First-principles data

| Compound | Symmetry | Case | Functional | Result |
|---|---|---|---|---|
| GaSr3P3 | Cmce | n-type carriers | HSE06 + spin-orbit coupling | maximum S²σ/τ at room temperature for abs(S) ≥ 100 μV/K 2.9 ×10¹⁰ W/(m K² s); maximum S²σ/τ at 600 K for abs(S) ≥ 100 μV/K 8.9 ×10¹⁰ W/(m K² s) |
| 2H-NbSe2 | P6_3/mmc | - | r2SCAN+rVV10 | exfoliation energy 22.64 meV Å⁻² |